First-principles data

Calculations on W2Al in I4/mmm with DFT (PBEsol) yield a frequency of the lowest Γ-point optical mode (negative values denote imaginary frequencies) of 147.6 cm-1.
With DFT (PBEsol), we obtain for SrO2 in C2/c, no. 15 ((001) biaxial strain, ε = -1.5%) a frequency of the lowest Γ-point optical mode (negative values denote imaginary frequencies) of 106.8 cm-1, a lattice thermal conductivity at 300 K, averaged over x, y and z of 4.167 W/(m K) and a κ_l,avg (300 K, no isotope scattering) of 4.173 W/(m K).
With PET-OMat-S (machine-learned potential), we obtain for cubic ZnO2 ((001) biaxial strain, ε = +2%) a frequency of the lowest Γ-point optical mode (negative values denote imaginary frequencies) of 114.2 cm-1.
Calculations on CuAgCdGeS2Te2 in C2, no. 5 with DFT (PBEsol) yield a frequency of the lowest Γ-point optical mode (negative values denote imaginary frequencies) of 26.66 cm-1.
With PET-MAD-S 1.6+D3(BJ) (machine-learned potential), we obtain for ordered AgSn0.5Ge0.5Br3 in R3, no. 146 (uniaxially strained by -4.5% along [0001]) a frequency of the lowest Γ-point optical mode (negative values denote imaginary frequencies) of 24.51 cm-1.
Calculations on Y3Au2Ga in P4/mmm, no. 123 (uniaxially strained by -0.75% along [100]) with HSE06 hybrid DFT yield a frequency of the lowest Γ-point optical mode (negative values denote imaginary frequencies) of 48.50 cm-1.
Calculations on CaAu3SnGe in P-6m2, no. 187 with DFT (PBEsol) yield a frequency of the lowest Γ-point optical mode (negative values denote imaginary frequencies) of -31.48 cm-1.
With HSE06 hybrid DFT, we obtain for Ni2HfGe2 in I4/mmm, no. 139 a frequency of the lowest Γ-point optical mode (negative values denote imaginary frequencies) of 101.5 cm-1.
With r2SCAN meta-GGA, we obtain for Pb2CdSnSe4 in R3m, no. 160 (uniaxially strained by -0.8% along [0001]) a frequency of the lowest Γ-point optical mode (negative values denote imaginary frequencies) of 34.30 cm-1.
Calculations on AgGaGeSe4 in I-4, no. 82 (uniaxially strained by +1.2% along [100]) with DFT (PBEsol) yield a frequency of the lowest Γ-point optical mode (negative values denote imaginary frequencies) of 50.09 cm-1.
Calculations on Co9AgSn2 in P-3m1, no. 164 with MACE-MPA-0 (machine-learned potential) yield a frequency of the lowest Γ-point optical mode (negative values denote imaginary frequencies) of 46.92 cm-1.
Calculations on Mg6Ga2N in Fm-3m, no. 225 with PET-OMat-S (machine-learned potential) yield a frequency of the lowest Γ-point optical mode (negative values denote imaginary frequencies) of 77.64 cm-1.
Calculations on TaNbCuAl3 in R3m, no. 160 with r2SCAN meta-GGA yield a frequency of the lowest Γ-point optical mode (negative values denote imaginary frequencies) of 127.6 cm-1.
Calculations on Ga4P3Sb in P3m1 with r2SCAN meta-GGA yield a frequency of the lowest Γ-point optical mode (negative values denote imaginary frequencies) of 46.38 cm-1.
Calculations on double perovskite Ba2ScSbO6 ((001)-plane biaxial strain: +2.25%, cell clamped out of plane) with r2SCAN meta-GGA yield a frequency of the lowest Γ-point optical mode (negative values denote imaginary frequencies) of 106.4 cm-1, a ⟨ε_∞⟩ of 4.221, a long-wavelength index of refraction (isotropic average) of 2.055 and a double refraction (n_e − n_o) of 0.005.
Calculations on Cd4SbAsCl2 in I-4, no. 82 with PET-OMat-S (machine-learned potential) yield a frequency of the lowest Γ-point optical mode (negative values denote imaginary frequencies) of 10.06 cm-1.
With r2SCAN meta-GGA, we obtain for Mg4GeSe5 in I4/m (+1.5% biaxial strain in the (001) plane, other dimensions held) a frequency of the lowest Γ-point optical mode (negative values denote imaginary frequencies) of -67.33 cm-1, a ⟨ε_∞⟩ of 9.504 and a long-wavelength index of refraction (isotropic average) of 3.083.
Calculations on ordered Ga0.2Al0.8N in Immm, no. 71 (uniaxially strained by +3% along [010]) with DFT (PBEsol) yield a frequency of the lowest Γ-point optical mode (negative values denote imaginary frequencies) of 176.4 cm-1, a lattice thermal conductivity at 300 K, averaged over x, y and z of 22.40 W/(m K) and a κ_l,avg (300 K, no isotope scattering) of 22.50 W/(m K).
Calculations on NbTiSi in I4/mmm (on the lattice of ZrTiSi) with PET-OMat-S (machine-learned potential) yield a frequency of the lowest Γ-point optical mode (negative values denote imaginary frequencies) of 107.0 cm-1.
Calculations on Ag2CdSiS3Te in Cm, no. 8 with DFT (PBEsol) yield a frequency of the lowest Γ-point optical mode (negative values denote imaginary frequencies) of 35.46 cm-1.
Calculations on cubic NbCo2Sn with MACE-MPA-0 (machine-learned potential) yield a frequency of the lowest Γ-point optical mode (negative values denote imaginary frequencies) of 88.80 cm-1.
With rVV10, we obtain for Sn2ZrS4Te2 in P3m1, no. 156 a frequency of the lowest Γ-point optical mode (negative values denote imaginary frequencies) of 15.61 cm-1.
With r2SCAN meta-GGA, we obtain for VPd2 in Immm, no. 71 (uniaxially strained by -0.8% along [001]) a frequency of the lowest Γ-point optical mode (negative values denote imaginary frequencies) of 137.1 cm-1.
Calculations on Na5CuO2Te in P4/mmm, no. 123 with PET-MAD-S 1.6 (machine-learned potential) yield a frequency of the lowest Γ-point optical mode (negative values denote imaginary frequencies) of 95.71 cm-1, a lattice thermal conductivity at 300 K, averaged over x, y and z of 2.660 W/(m K), a lattice thermal conductivity perpendicular to the c axis at 300 K of 3.094 W/(m K), a c-axis component of the lattice thermal conductivity tensor at 300 K of 1.792 W/(m K) and a κ_l,avg (300 K, no isotope scattering) of 2.674 W/(m K).
Calculations on ordered FeSn0.5Ge0.5 in P4/mmm, no. 123 with vdW-DF3-opt1 yield a frequency of the lowest Γ-point optical mode (negative values denote imaginary frequencies) of 71.60 cm-1.
Calculations on Sr2CuZn in R3m with PET-OMat-S (machine-learned potential) yield a frequency of the lowest Γ-point optical mode (negative values denote imaginary frequencies) of 70.00 cm-1.
With DFT (PBEsol), we obtain for In3SbAs2 in I-4m2, no. 119 a frequency of the lowest Γ-point optical mode (negative values denote imaginary frequencies) of 39.50 cm-1, a lattice thermal conductivity at 300 K, averaged over x, y and z of 10.48 W/(m K), a lattice thermal conductivity perpendicular to the c axis at 300 K of 11.34 W/(m K), a c-axis component of the lattice thermal conductivity tensor at 300 K of 8.755 W/(m K) and a κ_l,avg (300 K, no isotope scattering) of 10.51 W/(m K).
Calculations on CdI2-type SiS2 ((0001) biaxial strain, ε = -1.5%) with BEEF-vdW yield a frequency of the lowest Γ-point optical mode (negative values denote imaginary frequencies) of 229.2 cm-1.
Calculations on ZrTa2Ge2Si4 in C222, no. 21 with MACE-MPA-0 (machine-learned potential) yield a frequency of the lowest Γ-point optical mode (negative values denote imaginary frequencies) of 109.7 cm-1.
With DFT (PBEsol), we obtain for Be2Zn3Se5 in R3m, no. 160 a frequency of the lowest Γ-point optical mode (negative values denote imaginary frequencies) of 41.03 cm-1, a lattice thermal conductivity at 300 K, averaged over x, y and z of 14.88 W/(m K), a lattice thermal conductivity perpendicular to the c axis at 300 K of 16.87 W/(m K) and a κ_l,avg (300 K, no isotope scattering) of 15.87 W/(m K).
With r2SCAN meta-GGA, we obtain for TiPdGe in P-62m (+1.2% biaxial strain in the (0001) plane) a frequency of the lowest Γ-point optical mode (negative values denote imaginary frequencies) of 78.78 cm-1.
With r2SCAN meta-GGA, we obtain for Al2PAs in P3m1 (at 0.5 GPa) a frequency of the lowest Γ-point optical mode (negative values denote imaginary frequencies) of 93.67 cm-1, a lattice thermal conductivity at 300 K, averaged over x, y and z of 61.27 W/(m K), a lattice thermal conductivity perpendicular to the c axis at 300 K of 68.17 W/(m K), a c-axis component of the lattice thermal conductivity tensor at 300 K of 47.47 W/(m K) and a κ_l,avg (300 K, no isotope scattering) of 61.27 W/(m K).